Calculations on the (101) face of HfCrAgS4 (Imma) (terminated by half a layer of Cr, with Ag beneath) with r2SCAN yield a μ_loc (topmost Cr atoms) of 2.78 Bohr magnetons.
With r²SCAN+U, we obtain for the (010) face of Mo3Fe2AgO12 (P-1) (O-terminated, with O and AgO beneath) a μ_loc (topmost Fe atoms) of 3.42 Bohr magnetons.
With r2SCAN, we obtain for the (001) surface of TiTa2O6 (P42/mnm) (ending in half a plane of TiO2 over TaO2) a μ_loc (topmost Ti atoms) of 0.01 Bohr magnetons.
Calculations on the (31-1) face of RuNiCa2O6 (C2/m) (terminated by half a layer of O, with half a layer of O and O beneath) with r2SCAN yield a μ_loc (topmost Ru atoms) of 0.75 Bohr magnetons and a μ_loc (topmost Ni atoms) of 1.47 Bohr magnetons.
With r2SCAN, we obtain for the (11-20) face of InLa2 (P-6m2) (InLa2-terminated, with InLa2 beneath) a μ_loc (topmost La atoms) of 0.16 Bohr magnetons.
Calculations on the (001) face of Ir2Fe (Cmcm) (Ir2Fe-terminated, with Ir2Fe beneath) with r2SCAN yield a μ_loc (topmost Fe atoms) of 3.27 Bohr magnetons.
With r2SCAN, we obtain for the (101) face of RhMnSi (Pnma) (MnSi-terminated, with Mn beneath) a μ_loc (topmost Mn atoms) of 3.88 Bohr magnetons.
With r2SCAN, we obtain for the (010) face of PtNi3 (Pmmm) (terminated by half a layer of Ni, with NiPt beneath) a μ_loc (topmost Ni atoms) of 1.03 Bohr magnetons and a μ_loc (topmost Pt atoms) of 0.31 Bohr magnetons.